Calculated properties

Mg8Ir2Zn in C2/m was studied in r2SCAN, where its PDOS(EF) of iridium 5d orbitals per eV per atom of Ir equals 0.21 and its PDOS(EF) of zinc 3d orbitals per eV per atom of Zn equals 0.003.

Within PBEsol+DMFT, HfFe2In in P4/mmm (on the lattice of TiFe2In) is found to have a largest paramagnetic-state d-shell local moment at long times of 0.516 μ_B, a largest instantaneous d-shell moment m_inst of 1.735 μ_B and an effective mass enhancement of 1.735.

HfCu6Al in Pmm2 was studied in r2SCAN, where its bandwidth of hyperbolic dispersion equals 0.00 eV and its average interband dielectric loss factor ε″ over the 800–2500 nm band equals 44.

CoZnGa in Pmmm was studied in r2SCAN (remark: The state that began with all its spins parallel has lost its moments, and lies 36 meV per spin above this order in r2SCAN, which is far less than parallel spins do in the model. So its spins don't follow the model, and none of these values can be relied on), where its antiferromagnetic ordering temperature equals 673 K, its magnetic transition temperature from mean-field theory (MFT) equals 805 K, its Curie–Weiss temperature equals -343 K and its width of the magnon spectrum equals 719 meV.

AcRh3Sn2 in P6/mmm was studied in r2SCAN, where its formation energy per atom equals -0.71 eV/atom.

Zr6RhAl2 in P-62m was studied in r2SCAN, where its average volume of zirconium atoms by Bader partitioning equals 18.5 Å3, its average volume of rhodium atoms by Bader partitioning equals 25.4 Å3 and its average volume of aluminum atoms by Bader partitioning equals 24.9 Å3.

Co2Mn3Cr(PO4)6 in P1 was studied in r2SCAN+U, where its chromium site moment equals -2.38 μ_B.

Within r2SCAN+rVV10, AgCu2TaSe4 in P-42m is found to have an rms vibrational amplitude of silver along a single axis at T = 298 K of 0.152 Å, an rms vibrational amplitude of copper along a single axis at T = 298 K of 0.129 Å, an rms vibrational amplitude of tantalum along a single axis at T = 298 K of 0.090 Å and an rms vibrational amplitude of selenium along a single axis at T = 298 K of 0.113 Å.

R-3m Th3N4(0001) on Cmcm Ta3N5(001) was studied in r2SCAN+rVV10, where its ideal work of separation (W_sep) equals 2.52 J/m^2, its closest atomic contact across the interface equals 1.93 Å and its interface dipole equals 0.313 eV.

Sr2Pt3 in Cmce was studied in r2SCAN, where its modulus of rigidity equals 34.8 GPa, its Young modulus equals 92.6 GPa, its transverse contraction ratio equals 0.33, its D_calc equals 10.9 g/cm3, its bulk modulus (K) equals 88.9 GPa and its universal anisotropy factor AU equals 0.60.

Within r2SCAN, MgTa2Ir3 in P4/mmm is found to have an imaginary dielectric function ε2 (interband only) at 0.5 eV of 69, an imaginary dielectric function ε2 (interband only) at 0.75 eV of 42, an imaginary dielectric function ε2 (interband only) at 1 eV of 23, an imaginary dielectric function ε2 (interband only) at 1.25 eV of 17, an imaginary dielectric function ε2 (interband only) at 1.5 eV of 16 and an imaginary dielectric function ε2 (interband only) at 2 eV of 20.

Within r2SCAN+rVV10, an InSe(0001) (P-6m2)/tetragonal La2O2Te(101) stack is found to have an ideal work of separation (W_sep) of 0.356 J/m^2, a closest atomic contact across the interface of 3.30 Å and an interface dipole of 1.25 eV.